First-principles data

Within r2SCAN+rVV10, C2HAgN4O2 (P21/c) is found to have a bulk layer spacing d of 3.34 Å and a closest interlayer contact distance of 2.24 Å.